Calculated properties

r²SCAN gives K3V(O2)4 in I-42m an in-plane (ab) electron effective mass of 5.4 m₀ and a me* along c of 10 m₀.
r²SCAN gives CuAu-type NbIr (+0.8% biaxial strain in the (110) plane) a lowest q = 0 optical phonon frequency ν_opt (minus sign if imaginary) of 142.1 cm-1.
r2SCAN+SOC predicts that SbO(AsO4) in P2_12_12_1, orthorhombic has a valence-band spin-splitting energy of 0.00 meV and a conduction-band spin splitting of 0.00 meV.
r2SCAN+rVV10 predicts that (PH4)Cl·3HF in P1, triclinic has an average volume per atom of 11.0 Å³ per atom.